DFT results

crystal  symmetry  case  functional  remark  result
PbTaNO2  P4mm  -  r²SCAN  doubtful  average electron effective mass 0.56 m0
monoclinic PbFe₂I₈  No. 12  -  r²SCAN+U+rVV10  -  Néel temperature 39 K; magnetic ordering temperature in the mean-field approximation 70 K; Weiss temperature θW -109 K; spin wave (SW) bandwidth WSW 8.9 meV; maximum spin-wave velocity 4.6 km s⁻¹; lowest spin-wave speed c_min 0.99 km s⁻¹
LaNiCuSn2  P4/nmm  -  r²SCAN  -  La 5d PDOS at EF (states/eV/La atom) 0.65; La 4f PDOS at EF (states/eV/La atom) 0.084; Ni 3d PDOS at EF (states/eV/Ni atom) 0.69; Cu 3d PDOS at EF (states/eV/Cu atom) 0.090; Sn 5s PDOS at EF (states/eV/Sn atom) 0.047; Sn 5p PDOS at EF (states/eV/Sn atom) 0.32
trigonal Ca₃Al₃NbSi₂O₁₄  No. 150  Ti-for-Al substitution  HSE06  -  (+/0) defect level above the top of the valence band 4.36 eV; (+/0) defect level below the bottom of the conduction band 1.23 eV; (0/-) defect level above the top of the valence band 4.70 eV; (0/-) defect level below the bottom of the conduction band 0.89 eV
rhombohedral AlSiTe  No. 166  holes  HSE06 with spin–orbit coupling  -  highest power factor normalised by the relaxation time at 300 K 4.0 ×10¹⁰ W/(m K² s); highest power factor normalised by the relaxation time at 600 K 11 ×10¹⁰ W/(m K² s); highest power factor normalised by the relaxation time at 900 K 18 ×10¹⁰ W/(m K² s)
tetragonal Sc₅TiAl₄  No. 123  -  r²SCAN  -  plasma energy ħω_p 2.61 eV; r.m.s. Fermi speed 3.25 ×10⁵ m/s; resistivity–mean free path product (ρλ) 26.1 ×10⁻¹⁶ Ω m²; smallest intraband plasma frequency 1.28 eV; ωp,max 3.06 eV; ρλ along the most favorable axis 19.3 ×10⁻¹⁶ Ω m²
monoclinic RbCaCoBr₅  No. 15  -  r²SCAN+U+rVV10  -  Weiss temperature θW -2.2 K
monoclinic Sr₃Ga₂N₄  No. 15  temperature: 600 K  r²SCAN  -  intragrain lattice thermal conductivity along a for a grain size of 100 nm 1.8 W/m·K; lattice thermal conductivity κL of an individual 100 nm crystallite along the b axis 1.8 W/m·K; lattice contribution to the thermal conductivity along c within one grain of size 100 nm 1.8 W/m·K